Compound  Space group  System  Functional  Result
trigonal VLi$_{2}$O$_{2}$  P$\bar{3}$m1  -  r²SCAN  density 3.73 g cm⁻³; ΔE vs. competing phases 100 meV per atom; atomisation energy per atom 4.77 eV/atom
cubic AlIrWTi  F$\bar{4}$3m  -  LDA  mean atomic volume 14.2 Å3/atom
AlNbCN  P3m1  -  PBEsol  theoretical band gap E$_{g}$ 0.00 eV
MgInAlO4  R3m  +1% uniaxial strain along [1-100]  r²SCAN  conduction-band effective mass 0.32 m_e
trigonal AlLiRb$_{2}$F$_{6}$  P$\bar{3}$m1  -  r²SCAN  density 3.63 g cm⁻³; ΔE vs. competing phases 24 meV per atom; atomisation energy per atom 4.64 eV/atom
triclinic Li$_{2}$Cs$_{7}$Si$_{2}$O$_{8}$  P$\bar{1}$  -  PBE  formation energy per atom -1.94 eV/atom
monoclinic CuYK$_{2}$Se$_{3}$  P2$_{1}$/m  -  HSE06  total magnetic moment per atom 0.00 μB/atom
TiMo3CN3  P3m1  -  PET-MAD-S 1.6 (machine-learned potential)  frequency of the lowest Γ-point optical mode (negative values denote imaginary frequencies) 113.4 cm-1